Computed values

- ordered ZnGa₀.₅Al₁.₅ [P3̄m1]: r2SCAN volume of the conventional unit cell (6 atoms) 94.14 Å³